Computed values

We ran r²SCAN+rVV10 on SrSn₃S₄ (Pm) and found that its mean Bader charge (Sr) is 1.53 e, its mean Bader charge (Sn) is 0.99 e and its mean Bader charge (S) is -1.12 e.